Simulation summary

r²SCAN+rVV10 predicts that Ba2Te2Se5 in Imma has a formation energy of -1.00 eV per atom.
DFT-r2SCAN predicts that Ba2HfVS6 in Fm-3m has a formation energy of -1.81 eV per atom.
DFT-r2SCAN gives Ti2NbRu in P4/mmm a formation energy of -0.39 eV per atom.
r²SCAN+U gives ScVF6 in Fm-3m a formation energy of -3.73 eV per atom.
DFT-r2SCAN predicts that Ca3Ir2Ge4 in C2/m has a formation energy of -0.71 eV per atom.
N12 gives Zr2AgAl2 in P4/mbm a formation energy of -0.37 eV per atom.
N12 predicts that Ga8Te5S3 in Pm (remark: doubtful: it includes the strain energy of another functional's geometry) has a formation energy of -0.41 eV per atom.
DFT-r2SCAN gives NiP4 in C2/c a formation energy of -0.20 eV per atom.
r²SCAN+rVV10 predicts that Rb3YCl6 in C2/c has a formation energy of -2.52 eV per atom.
vdW-DF2 gives NaPt2Te3 in R-3m a formation energy of -0.43 eV per atom.
DFT (LDA) gives TaNb2WSe8 in Imm2 (remark: doubtful: it includes the strain energy of another functional's geometry) a formation energy of -0.77 eV per atom.
DFT-r2SCAN predicts that YNi2Sb2 in P4/nmm has a formation energy of -0.60 eV per atom.